Calculated properties

Calculations on Cs3Re2OCl10 (I4/mmm) with r²SCAN+rVV10 yield an energy of formation of -1.62 eV/atom.